First-principles data

| Compound | Symmetry | System | Functional | Remark | Result |
|---|---|---|---|---|---|
| gamma-InSe | R3m | Zn substituting for In (site 1 of 2), 1 in 14 | DFT-LDA | doubtful: it includes the strain energy of another functional's geometry | substitution energy 0.46 eV |
| Na3As | P63cm | start: r²SCAN | G₀W₀@r2SCAN | - | minimum direct gap from r²SCAN-based G₀W₀ 1.13 eV; r2SCAN-based G0W0 direct–fundamental gap difference 0.00 eV |
| K2CaAs2 | Immm | - | r2SCAN+rVV10 | - | mean atomic volume 30.3 Å³/atom |
| Cs2CoAlO4 | C2 | - | r2SCAN+U | - | calculated band gap 1.65 eV |